Computed values

* orthorhombic dinickel germanide (001) on top of orthorhombic copper monotelluride (001): r²SCAN+rVV10 work of separation 1.46 J/m², shortest nearest-neighbour distance across the interface 2.46 angstrom, contact potential difference (CPD) 0.101 eV
* LiPuRbS₃ in Cmcm: r²SCAN+rVV10 Li–S nearest-neighbor distance 2.38 angstrom, Pu–S nearest-neighbor distance 2.70 angstrom, Rb–S nearest-neighbor distance 3.34 angstrom
* Sc₅Sn₃ in P6₃/mcm: B3LYP magnetic moment per atom 0.0 Bohr magnetons per atom
* RuSc₆SeTe in P6̄: r2SCAN meta-GGA volumetric mass density 5.040 g/cm^3, average nearest-neighbor distance 2.813 angstrom, unit-cell parameter a 7.607 angstrom, cell length c 3.796 angstrom, mean Se–neighbor distance (9 nearest neighbors) 2.941 angstrom, mean Te–neighbor distance (9 nearest neighbors) 3.038 angstrom
* Cs₂LiPaSe₄ in P2/m: r²SCAN+rVV10 E above hull 31 meV atom⁻¹, cohesive energy 4.14 eV/atom, volumetric mass density 5.43 g/cm^3, formation energy per atom including spin-orbit coupling -1.544 eV/atom
* Au₄Ga₂Mg₃ in C2/m: r2SCAN meta-GGA Au–Ga nearest-neighbor distance 2.59 angstrom, Mg–Au nearest-neighbor distance 2.76 angstrom
* Au₄GeSr₂Zn₃ in P4̄m2: r2SCAN meta-GGA ρλ product along the least favorable axis 50.2 ×10⁻¹⁶ Ω m²
* Ba4SbS2 in Cmcm: r²SCAN+rVV10 magnetization 0.043 T, spin polarization P at the Fermi energy 57 %
* B₆Ba₇NbO₁₈ in R3̄: r2SCAN meta-GGA band gap pressure coefficient 5.3 meV/GPa, theoretical volume deformation potential of the band gap aV -0.33 eV, theoretical aV (lowest direct gap) -0.41 eV, bulk modulus B 62.0 GPa
* HfPd₉V₂ in I4/mmm: r2SCAN meta-GGA E_f -0.5 eV/atom
* PdTa₇ in Pm3̄: vdW-DF-cx theoretical electronic band gap 0.0 eV
* F₂S₃SnSr₂ in Pnma, on the r2SCAN structure: LC-ωPBE theoretical electronic band gap 8.3 eV; vs measured: F2S3SnSr2 (orthorhombic): band gap 3.06 eV
* NbNiO₄ (100) surface in C2/m, 11.4 Å film: DFT (PBEsol) (remark: doubtful) surface energy σ 1.6 J/m²
* RuTa₃ in Immm: r2SCAN meta-GGA Ta–Ru nearest-neighbor distance 2.77 angstrom
* ordered Ge₀.₈Si₀.₂ in I4/mmm: MACE-MPA-0 (machine-learned potential) E_f 0.3 eV/atom
* Ir2CuPtAl4 in C222: HSE06 hybrid DFT atomic volume 14 Å³ per atom